Formula, Space group, Functional, Result
HfRh₂Pt, P4/mmm, HSE12, cell volume 60.50 Å³; number of formula units Z 1
ZnAl, R-3m, r²SCAN, cell volume (hexagonal axes) 182.4 Å³; number of formula units Z 6
TaNbCo₄B₄, Cmmm, r²SCAN, cell volume 190.2 Å³; number of atoms in the cell 20
TmZn, Pm-3m, rev-vdW-DF2, cell volume 42.40 Å³; number of atoms in the cell 2